First-principles data

ordered In<sub>1.5</sub>Ga<sub>0.5</sub>F<sub>3</sub> (space group Fmmm) by HSE06 + SOC → undoped conductivity σ along lattice vector a divided by scattering time τ at 900 K 0.00049 ×10¹⁸ per Ω m s, intrinsic σ/τ along b at 900 K 8.1e-05 ×10¹⁸ per Ω m s, relaxation-time-normalized electrical conductivity of the undoped crystal parallel to the c axis at 900 K 4.6e-05 ×10¹⁸ per Ω m s
2H-AgInO<sub>2</sub> by HSE06 + SOC → undoped conductivity σ along lattice vector a divided by scattering time τ at 900 K 0.00063 ×10¹⁸ per Ω m s, relaxation-time-normalized electrical conductivity of the undoped crystal parallel to the c axis at 900 K 0.00078 ×10¹⁸ per Ω m s
TaN (space group I4<sub>1</sub>md) by HSE06 + SOC → undoped conductivity σ along lattice vector a divided by scattering time τ at 600 K 0.0061 ×10¹⁸ per Ω m s, undoped conductivity σ along lattice vector a divided by scattering time τ at 900 K 0.13 ×10¹⁸ per Ω m s, relaxation-time-normalized electrical conductivity of the undoped crystal parallel to the c axis at 600 K 0.0038 ×10¹⁸ per Ω m s, relaxation-time-normalized electrical conductivity of the undoped crystal parallel to the c axis at 900 K 0.078 ×10¹⁸ per Ω m s
CuAuGa<sub>2</sub>S<sub>4</sub> (space group I-4) by r2SCAN + SOC (remark: The undoped crystal's own electrons and holes change the coefficient by 10 μV/K or more up to 10¹⁹ per cm³ at 900 K, and the second set's often at heavier doping and lower temperature too. Those values hang on the gap, and on giving electrons and holes the same relaxation time. r2SCAN usually makes a gap too narrow. HSE06 gives these bands a gap of 1.59 eV) → 600 K conductivity-to-relaxation-time ratio (undoped) 0.0028 ×10¹⁸ per Ω m s, 900 K conductivity-to-relaxation-time ratio (undoped) 0.067 ×10¹⁸ per Ω m s
HgCd2S3 (space group Cc) by HSE06 + SOC → 900 K conductivity-to-relaxation-time ratio (undoped) 0.00059 ×10¹⁸ per Ω m s
AgZnInSe<sub>3</sub> (space group Cm) by r2SCAN + SOC (remark: The undoped crystal's own electrons and holes change the coefficient by 10 μV/K or more up to 10¹⁹ per cm³ at 600 K and up to 10¹⁹ at 900 K, and the second set's often at heavier doping and lower temperature too. Those values, of which some even have their sign reversed, hang on the gap, and on giving electrons and holes the same relaxation time. r2SCAN usually makes a gap too narrow. HSE06 gives these bands a gap of 0.93 eV) → ratio of electrical conductivity to relaxation time along the highest-conductivity axis at 300 K without doping 0.0014 ×10¹⁸ per Ω m s, ratio of electrical conductivity to relaxation time along the highest-conductivity axis at 600 K without doping 0.15 ×10¹⁸ per Ω m s, ratio of electrical conductivity to relaxation time along the highest-conductivity axis at 900 K without doping 0.84 ×10¹⁸ per Ω m s, relaxation-time-normalized conductivity at 300 K (undoped, second-highest principal value) 0.00086 ×10¹⁸ per Ω m s, relaxation-time-normalized conductivity at 600 K (undoped, second-highest principal value) 0.10 ×10¹⁸ per Ω m s, relaxation-time-normalized conductivity at 900 K (undoped, second-highest principal value) 0.56 ×10¹⁸ per Ω m s
CuScZrS<sub>4</sub> (space group Imma) by r2SCAN + SOC (remark: The undoped crystal's own electrons and holes change the coefficient by 10 μV/K or more up to 10¹⁹ per cm³ at 300 K, up to 10²⁰ at 600 K and up to 10²⁰ at 900 K, and the second set's often at heavier doping and lower temperature too. Those values, of which some even have their sign reversed, hang on the gap, and on giving electrons and holes the same relaxation time. r2SCAN usually makes a gap too narrow. HSE06 gives these bands a gap of 0.74 eV) → 300 K conductivity-to-relaxation-time ratio (undoped) 0.21 ×10¹⁸ per Ω m s, 600 K conductivity-to-relaxation-time ratio (undoped) 1.3 ×10¹⁸ per Ω m s, 900 K conductivity-to-relaxation-time ratio (undoped) 3.0 ×10¹⁸ per Ω m s
ZnInF3 (space group Cmcm) by HSE06 + SOC → undoped conductivity σ along lattice vector a divided by scattering time τ at 600 K 0.33 ×10¹⁸ per Ω m s, undoped conductivity σ along lattice vector a divided by scattering time τ at 900 K 4.6 ×10¹⁸ per Ω m s, intrinsic σ/τ along b at 600 K 0.0014 ×10¹⁸ per Ω m s, intrinsic σ/τ along b at 900 K 0.015 ×10¹⁸ per Ω m s, relaxation-time-normalized electrical conductivity of the undoped crystal parallel to the c axis at 600 K 0.0036 ×10¹⁸ per Ω m s, relaxation-time-normalized electrical conductivity of the undoped crystal parallel to the c axis at 900 K 0.045 ×10¹⁸ per Ω m s
parkerite-type Pd<sub>3</sub>Bi<sub>2</sub>Se<sub>2</sub> by HSE06 + SOC → ratio of electrical conductivity to relaxation time along the highest-conductivity axis at 300 K without doping 270 ×10¹⁸ per Ω m s, ratio of electrical conductivity to relaxation time along the highest-conductivity axis at 600 K without doping 270 ×10¹⁸ per Ω m s, ratio of electrical conductivity to relaxation time along the highest-conductivity axis at 900 K without doping 260 ×10¹⁸ per Ω m s, relaxation-time-normalized conductivity at 300 K (undoped, second-highest principal value) 190 ×10¹⁸ per Ω m s, relaxation-time-normalized conductivity at 600 K (undoped, second-highest principal value) 180 ×10¹⁸ per Ω m s, relaxation-time-normalized conductivity at 900 K (undoped, second-highest principal value) 180 ×10¹⁸ per Ω m s
ordered Ge<sub>0.4375</sub>Si<sub>0.5625</sub> (space group Pm) by HSE06 + SOC → ratio of electrical conductivity to relaxation time along the highest-conductivity axis at 600 K without doping 0.00080 ×10¹⁸ per Ω m s, ratio of electrical conductivity to relaxation time along the highest-conductivity axis at 900 K without doping 0.034 ×10¹⁸ per Ω m s, relaxation-time-normalized conductivity at 600 K (undoped, second-highest principal value) 0.00071 ×10¹⁸ per Ω m s, relaxation-time-normalized conductivity at 900 K (undoped, second-highest principal value) 0.030 ×10¹⁸ per Ω m s, smallest eigenvalue of the σ/τ tensor at zero doping and 600 K 0.00052 ×10¹⁸ per Ω m s, smallest eigenvalue of the σ/τ tensor at zero doping and 900 K 0.024 ×10¹⁸ per Ω m s
rock-salt CaPo by r2SCAN + SOC (remark: The undoped crystal's own electrons and holes change the coefficient by 10 μV/K or more up to 10¹⁸ per cm³ at 900 K, and the second set's often at heavier doping and lower temperature too. Those values hang on the gap, and on giving electrons and holes the same relaxation time. r2SCAN usually makes a gap too narrow. HSE06 gives these bands a gap of 1.21 eV) → 600 K conductivity-to-relaxation-time ratio (undoped) 0.00053 ×10¹⁸ per Ω m s, 900 K conductivity-to-relaxation-time ratio (undoped) 0.022 ×10¹⁸ per Ω m s
BiRhSe (space group P213) by r2SCAN + SOC (remark: The undoped crystal's own electrons and holes change the coefficient by 10 μV/K or more up to 10¹⁸ per cm³ at 300 K, up to 10¹⁹ at 600 K and up to 10²⁰ at 900 K, and the second set's often at heavier doping and lower temperature too. Those values hang on the gap, and on giving electrons and holes the same relaxation time. r2SCAN usually makes a gap too narrow. HSE06 gives these bands a gap of 0.54 eV) → 300 K conductivity-to-relaxation-time ratio (undoped) 0.012 ×10¹⁸ per Ω m s, 600 K conductivity-to-relaxation-time ratio (undoped) 0.76 ×10¹⁸ per Ω m s, 900 K conductivity-to-relaxation-time ratio (undoped) 3.7 ×10¹⁸ per Ω m s